Crystal & Space group & Functional & Unit-cell volume (Z = 2) [Å³] \\
\hline
Ta2VIr & P42/mmc & DFT (r2SCAN) & 127.6 \\